Simulation summary

Q: What does r2SCAN give for HfNi4B4 in P4_2/nmc?
A: The CIELAB lightness L* is 80, the CIE a* is -4, the b* value is 14 and the CIELAB chroma is 15.

Task: estimate the r2SCAN result for Cr3Te2S2 in C2/m.
Answer: average Cr Bader charge 1.17 e, average Te Bader charge -0.73 e and average S Bader charge -1.03 e

Q: What does r²SCAN+rVV10 shifted to the HSE06 gap give for KI2 in C2/m?
A: The refractive index at 589 nm at 25° to the c axis is 1.75, the n_b(589 nm) is 1.76 and the refractive index at 589 nm for light polarized at 19° to a is 4.23.

Task: estimate the r2SCAN result for BaRh2Ge4S6 in Pbca.
Answer: frequency of the highest phonon mode 414 cm^-1, DOS-weighted average phonon frequency ω_av 216 cm^-1, Debye temperature from the mean lattice vibrational frequency 413 K, widest phononic band gap 24 cm^-1, zero-point vibrational energy (ZPVE) 40.1 meV/atom and mass-specific isochoric heat capacity at 298 K 0.354 J/g·K

Q: What does r2SCAN give for RhNbO4 in P2/c (at 300 kelvin)?
A: The median free path of the heat carriers is 61 nm, the median speed of heat-carrying phonons is 3.5 km/s and the median τ of heat-carrying phonons is 14 ps.

Task: estimate the r2SCAN result for zinc telluride (under biaxial strain of +2.25% in the (111) plane, other dimensions fixed).
Answer: E(ε) − E(0) 10.03 meV/atom and mean in-plane stress σ_∥ (positive = tensile) 2.458 GPa

Q: What does BEEF-vdW give for TaNi3 in P2_1/m?
A: The spin moment of nickel is 0.00 μ_B.

Q: What does r2SCAN give for Cu3Zn(P2O7)2 in P2_1/c?
A: The Pugh's ratio B/G is 1.35, the longitudinal sound velocity v_L is 5.31 km/s, the sound velocity v_T (shear mode) is 3.24 km/s, the mean sound velocity v_m is 3.58 km/s, the Debye characteristic temperature is 477 K and the minimal lattice thermal conductivity (k_min) is 1.3 W m-1 K-1.

Q: What does PBEsol give for Ba2SrCu3O6 in C2/m ((100) in-plane biaxial strain of +2.4%)?
A: The lowest zone-centre optic mode frequency (negative when imaginary) is 100.4 cm^-1.

Q: What does r2SCAN give for cesium hexafluororhenate(IV) in P-3m1?
A: The energy above the convex hull is 0.0 meV/atom, the crystal binding energy relative to isolated atoms is 4.37 eV/atom, the density ρ is 5.52 g/cm3 and the formation energy E_f calculated with spin–orbit coupling (SOC) is -2.791 eV/atom.

Task: estimate the r2SCAN result for Y2GeMoO8 in I-4.
Answer: C16 -45.4 GPa

Task: estimate the r2SCAN result for Ti3B2 in Cmmm.
Answer: largest local moment 1.00 μ_B, magnetization 0.00 T, absolute spin polarisation at the Fermi level 0.00 % and E(lowest non-FM order) − E(FM) -8 meV per magnetic atom